Simulation summary

## Na$_2$Pu$_2$TiSe$_6$ (C2/m)
r2SCAN+rVV10 results
volume of the unit cell: 577.3 Å³
number of formula units Z: 2
volume per atom: 26.24 Å³

## Fe2Al3 (P-3m1)
OFR2 results
volume of the unit cell: 71.03 Å³
number of atoms in the cell: 5